Calculated properties

Within r2SCAN, indium monochloride in Cmcm is found to have a hole effective mass in the heaviest direction of 1.48 m₀, a m*_DOS,h of 0.66 m₀, a splitting between the top two valence bands at the VBM of 1.98 eV, a smallest separation ΔE_min to the next band for near-edge hole states of 1.81 eV and an average in-plane hole effective mass of 0.24 m₀.
SrThN2 in R-3m was studied in r2SCAN+rVV10, where its hole effective mass in the heaviest direction equals 1.13 m₀, its splitting between the top two valence bands at the VBM equals 0.12 eV, its closest approach in energy of the next band to the lowest conduction band in the vicinity of the CBM equals 2.80 eV, its smallest separation ΔE_min to the next band for near-edge hole states equals 0.05 eV and its limited electron DOS mass equals 1.10 m₀.
Within r2SCAN+rVV10, Nb2S4IBr3 in Cm (remark: or more) is found to have a hole effective mass in the heaviest direction of 50 m₀.
Within r2SCAN+rVV10, NaCl-type gallium mononitride is found to have a hole effective mass in the heaviest direction of 0.62 m₀, a splitting between the top two valence bands at the VBM of 2.31 eV, a closest approach in energy of the next band to the lowest conduction band in the vicinity of the CBM of 5.00 eV, a smallest separation ΔE_min to the next band for near-edge hole states of 0.95 eV and a limited electron DOS mass of 0.54 m₀. Experimentally, GaN (wurtzite, P63mc) has a hole mass of 0.8 m_e (approximate).
YInS2 in R-3m was studied in r2SCAN+rVV10, where its hole effective mass in the heaviest direction equals 0.56 m₀, its splitting between the top two valence bands at the VBM equals 1.67 eV, its closest approach in energy of the next band to the lowest conduction band in the vicinity of the CBM equals 0.08 eV and its smallest separation ΔE_min to the next band for near-edge hole states equals 1.58 eV.
thallous arsenate in P63 was studied in r2SCAN, where its hole effective mass in the heaviest direction equals 2.39 m₀, its splitting between the top two valence bands at the VBM equals 0.23 eV, its closest approach in energy of the next band to the lowest conduction band in the vicinity of the CBM equals 0.65 eV and its smallest separation ΔE_min to the next band for near-edge hole states equals 0.01 eV.
Within r2SCAN, Cu2SnS2 in P-3m1 is found to have a hole effective mass in the heaviest direction of 1.021 m₀, a splitting between the top two valence bands at the VBM of 0.74 eV and an average effective mass of the heavier carrier of 0.58 m₀.
Within r2SCAN+rVV10, BiBr3 in R-3c is found to have a hole effective mass in the heaviest direction of 0.39 m₀, a splitting between the top two valence bands at the VBM of 0.72 eV, a closest approach in energy of the next band to the lowest conduction band in the vicinity of the CBM of 0.67 eV, a smallest separation ΔE_min to the next band for near-edge hole states of 0.63 eV, an average effective mass of the heavier carrier of 0.46 m₀ and a heavier-to-lighter carrier mean effective mass ratio of 1.20.
Within r2SCAN+rVV10, Rb2AgSbI6 in R-3 is found to have a hole effective mass in the heaviest direction of 0.39 m₀, a splitting between the top two valence bands at the VBM of 0.78 eV, a closest approach in energy of the next band to the lowest conduction band in the vicinity of the CBM of 1.62 eV, a smallest separation ΔE_min to the next band for near-edge hole states of 0.68 eV, a maximum electron or hole effective mass over all directions of 0.39 m₀ and a heavier of the conduction- and valence-band DOS masses of 1.07 m₀.
Within a calculation of effective masses (r2SCAN on HSE06's structure, without spin-orbit coupling), SrZnSn2O6 in R3 (remark: or more) is found to have a hole effective mass in the heaviest direction of 50 m₀.
Within r2SCAN+rVV10, chalcopyrite zinc silicon diphosphide is found to have a hole effective mass in the heaviest direction of 0.48 m₀, a splitting between the top two valence bands at the VBM of 0.13 eV, a closest approach in energy of the next band to the lowest conduction band in the vicinity of the CBM of 0.29 eV and a smallest separation ΔE_min to the next band for near-edge hole states of 0.06 eV. When ZnSiP2 (I-42d) is measured, the hole mass is 0.4 m_e.
Within r2SCAN+rVV10, Zn2In2S5 in R3m (remark: or more) is found to have a hole effective mass in the heaviest direction of 50 m₀.
Within r2SCAN, tetragonal silicon(IV) sulfide in I-42d is found to have a hole effective mass in the heaviest direction of 1.43 m₀, a splitting between the top two valence bands at the VBM of 0.58 eV, a minimum same-k energy spacing from the lowest conduction band to the next near the conduction band minimum of 1.15 eV and a smallest separation ΔE_min to the next band for near-edge hole states of 0.19 eV.
Within r2SCAN, calcite-type indium(III) borate is found to have a hole effective mass in the heaviest direction of 4.03 m₀, a splitting between the top two valence bands at the VBM of 0.57 eV, a closest approach in energy of the next band to the lowest conduction band in the vicinity of the CBM of 3.39 eV and a smallest separation ΔE_min to the next band for near-edge hole states of 0.19 eV.
Cd3Te2Br2 in P-4m2 was studied in r2SCAN+rVV10, where its hole effective mass in the heaviest direction equals 5.43 m₀, its splitting between the top two valence bands at the VBM equals 0.00 eV, its closest approach in energy of the next band to the lowest conduction band in the vicinity of the CBM equals 1.93 eV, its smallest separation ΔE_min to the next band for near-edge hole states equals 0.00 eV and its mean in-plane effective mass of electrons me* equals 0.15 m₀.
Within r2SCAN, CsCrTe2 in R-3m (remark: or more) is found to have a hole effective mass in the heaviest direction of 50 m₀.
Within r2SCAN+rVV10, Cd5Te4Cl2 in C2 (remark: or more) is found to have a hole effective mass in the heaviest direction of 50 m₀.
Within r2SCAN+rVV10, NaNbS2 in P63/mmc is found to have a hole effective mass in the heaviest direction of 0.76 m₀, a splitting between the top two valence bands at the VBM of 0.92 eV, a closest approach in energy of the next band to the lowest conduction band in the vicinity of the CBM of 0.58 eV and a minimum vertical separation between the two highest valence bands near the VBM of 0.62 eV.
Within r2SCAN, otavite (cadmium(II) carbonate) in R-3c is found to have a hole effective mass in the heaviest direction of 3.41 m₀, a splitting between the top two valence bands at the VBM of 0.79 eV, a closest approach in energy of the next band to the lowest conduction band in the vicinity of the CBM of 1.38 eV and a smallest separation ΔE_min to the next band for near-edge hole states of 0.31 eV.
Within r2SCAN+rVV10, 6H-SiC in P63mc is found to have a hole effective mass in the heaviest direction of 1.28 m₀, a splitting between the top two valence bands at the VBM of 0.00 eV, a closest approach in energy of the next band to the lowest conduction band in the vicinity of the CBM of 0.00 eV, a smallest separation ΔE_min to the next band for near-edge hole states of 0.00 eV and an electron Fermi surface complexity factor of 7.2. In experiments on it, the hole mass is 1 m_e (6H, p-type, Hall measurements).
AgYTe2 in P3m1 was studied in r2SCAN+rVV10, where its hole effective mass in the heaviest direction equals 0.73 m₀, its splitting between the top two valence bands at the VBM equals 0.00 eV, its closest approach in energy of the next band to the lowest conduction band in the vicinity of the CBM equals 1.35 eV and its smallest separation ΔE_min to the next band for near-edge hole states equals 0.00 eV.
vacancy-ordered double perovskite Rb2HfBr6 was studied in r2SCAN+rVV10, where its hole effective mass in the heaviest direction equals 1.48 m₀, its splitting between the top two valence bands at the VBM equals 0.00 eV, its closest approach in energy of the next band to the lowest conduction band in the vicinity of the CBM equals 0.00 eV, its smallest separation ΔE_min to the next band for near-edge hole states equals 0.00 eV, its energy separation between the CBM and the opposite-spin conduction band edge equals 0.00 eV and its energy separation between the VBM and the opposite-spin valence band edge equals 0.00 eV.
Within PBE, KLiSn4Te5 in I-4 is found to have a hole effective mass in the heaviest direction of 0.43 m₀, a m*_DOS,h of 1.93 m₀, a splitting between the top two valence bands at the VBM of 0.45 eV, a smallest separation ΔE_min to the next band for near-edge hole states of 0.12 eV and an electron Fermi surface complexity factor of 5.7.
Within r2SCAN, TlHF2 in I4/mcm is found to have a hole effective mass in the heaviest direction of 1.88 m₀, a splitting between the top two valence bands at the VBM of 0.14 eV, a closest approach in energy of the next band to the lowest conduction band in the vicinity of the CBM of 1.31 eV, a smallest separation ΔE_min to the next band for near-edge hole states of 0.06 eV, an average effective mass of the heavier carrier of 1.14 m₀ and a heavier-to-lighter carrier mean effective mass ratio of 2.40.